{"compound": "glassy Si-B-C-H (31 at.% B, 20 at.% C and 5 at.% H, balance Si, mass density 1.994 g cm⁻³)", "method": "r²SCAN+rVV10", "remark": "a learned potential made the glass", "elastic modulus (E) [GPa]": 112.793, "bond length averaged over all bonds [Å]": 2.000, "formation energy E_f [eV per atom]": 0.392, "p [GPa]": -4.611}
{"compound": "Sr2Au3Ga4Sn", "space_group": "#115", "method": "r²SCAN", "elastic modulus (E) [GPa]": 62.2, "Poisson ratio (ν)": 0.36, "ρ_calc [g cm⁻³]": 8.77, "bulk modulus of elasticity [GPa]": 71.2}
{"compound": "glassy Si-N-C-H (28 at.% N, 20 at.% C and 18 at.% H, balance Si, mass density 2.262 g cm⁻³)", "method": "r²SCAN+rVV10", "remark": "a learned potential made the glass", "elastic modulus (E) [GPa]": 150.424, "bond length averaged over all bonds [Å]": 1.811, "formation energy E_f [eV per atom]": -0.403, "p [GPa]": -4.955}
{"compound": "VCrC2", "space_group": "#166", "method": "r²SCAN", "elastic modulus (E) [GPa]": 490, "Poisson ratio (ν)": 0.21, "ρ_calc [g cm⁻³]": 5.93, "bulk modulus of elasticity [GPa]": 283, "universal elastic anisotropy index": 0.04, "K/μ": 1.40}
{"compound": "glassy Si–C–N (38 at.% Si, 32 at.% C and 30 at.% N, mass density 2.370 g cm⁻³)", "method": "r²SCAN+rVV10", "remark": "a learned potential made the glass", "elastic modulus (E) [GPa]": 169.530, "average coordination number Z": 3.330, "bond length averaged over all bonds [Å]": 1.767, "formation energy E_f [eV per atom]": -0.188, "p [GPa]": -4.250}
{"compound": "glassy Si-C-H (13 at.% C and 8 at.% H, balance Si, mass density 2.347 g cm⁻³)", "method": "r²SCAN+rVV10", "remark": "a learned potential made the glass", "elastic modulus (E) [GPa]": 127.963, "bond length averaged over all bonds [Å]": 2.246, "formation energy E_f [eV per atom]": 0.251, "p [GPa]": -1.440}
{"compound": "glassy Si0.51C0.25O0.05H0.19 (mass density 1.943 g cm⁻³)", "method": "r²SCAN+rVV10", "remark": "a learned potential made the glass", "elastic modulus (E) [GPa]": 80.000, "bond length averaged over all bonds [Å]": 2.013, "formation energy E_f [eV per atom]": -0.004, "p [GPa]": -3.671}